First-principles data

Crystal	Space group	System	Functional	Result
BaHo2PdO5	P4/mbm	at 600 K	DFT-r2SCAN	lattice thermal conductivity (a) 1.7 W/(m K); lattice thermal conductivity (b) 1.7 W/(m K); lattice thermal conductivity (c) 2.2 W/(m K)
Zn4Au2Cu5	#12	-	DFT-r2SCAN	volume 13.4 Å³ per atom
Ca2InNbO6	P21/c	-	GW (G₀W₀@r2SCAN)	computed least direct gap 5.71 eV; quasiparticle weight at valence top 0.76; quasiparticle weight at conduction bottom 0.80; computed band gap with spin-orbit coupling 5.53 eV; computed least direct gap with spin-orbit coupling 5.71 eV
Ag2Pd4La	#139	-	DFT-r2SCAN	unscreened plasma energy of free electrons 3.88 eV; lowest plasmon 8.74 eV; sunlight absorbed by an opaque piece 43 %; daylight through a 10 nm film 28 %; width of hyperbolic range 0.00 eV; mean interband ε2 from 800 to 2500 nm 34